DFT results

InAlPBi (space group No. 156) by SCAN+rVV10 => volume of the conventional unit cell 111.1 Å³, number of formula units Z 1, volume per atom 27.77 Å³
AlSc₃Te₆ (space group No. 148) by PBEsol => cell volume V (hexagonal axes, Z = 3) 820.9 Å³, volume per atom 27.36 Å³
Pd₃Zn₂O₈ (space group No. 12) by r2SCAN+U => volume of the unit cell 292.2 Å³, number of formula units Z 2
Na11Lu5C2P2 (space group P-3m1) by r2SCAN => unit cell volume 586.8 Å³, number of atoms in the cell 20